Q: What does HSE06 give for perovskite BaSnO3?
A: The net magnetic moment is 0.00 μB/formula unit.

Task: estimate the r2SCAN result for VSn2O6 (#136) (remark: not the ground state).
Answer: net magnetic moment 1.00 μB/formula unit